DFT results

## PrSBr (P2<sub>1</sub>/c)
r²SCAN+rVV10 results
ΔE<sub>f</sub>: -2.32 eV/atom

## Ba3Nb8O11F2 (I4/mmm)
DFT-r2SCAN results
ΔE<sub>f</sub>: -2.70 eV/atom

## high-temperature clinopyroxene LiCrSi<sub>2</sub>O<sub>6</sub>
r²SCAN+U+rVV10 results
ΔE<sub>f</sub>: -2.84 eV/atom

## MnBSn (P2<sub>1</sub>/m)
RPA@r²SCAN results
ΔE<sub>f</sub>: 0.21 eV/atom

## ZrNi<sub>8</sub> (I4/mmm), moments aligned ferromagnetically
DFT-PBEsol results
ΔE<sub>f</sub>: -0.17 eV/atom

## Sc<sub>5</sub>MgIn<sub>3</sub> (P6<sub>3</sub>/mcm)
DFT-r2SCAN results
ΔE<sub>f</sub>: -0.46 eV/atom

## K<sub>2</sub>Sn<sub>2</sub>S<sub>5</sub> (C2/c)
LAK results
ΔE<sub>f</sub>: -0.90 eV/atom

## zirconium tin carbide MAX phase
DFT-r2SCAN results
ΔE<sub>f</sub>: -0.88 eV/atom

## HgPdP2O7 (C2/c)
DFT-r2SCAN results
ΔE<sub>f</sub>: -1.68 eV/atom

## V<sub>0.5</sub>Mn<sub>0.5</sub>B<sub>2</sub> (P6/mmm), chemically disordered alloy
DFT-r2SCAN results
ΔE<sub>f</sub>: -0.52 eV/atom

## CeTiAsO2 (Cmcm)
DFT-r2SCAN results
ΔE<sub>f</sub>: -2.77 eV/atom

## LaZr<sub>4</sub>S<sub>8</sub> (R-3m)
DFT-r2SCAN results
ΔE<sub>f</sub>: -1.97 eV/atom